Task: estimate the r2SCAN result for the In-Ga compound In3Ga11 in Immm.
Answer: volume 20.1 Å³/atom

Task: estimate the a hydrogen-like model (on r2SCAN's band mass) result for interstitial H (H_i) in silver sulfide (Ag2S) in P212121 (remark: a hydrogen-like estimate).
Answer: donor level below the CBM 0.01 eV and depth of the deepest CTL from the closest band edge 0.01 eV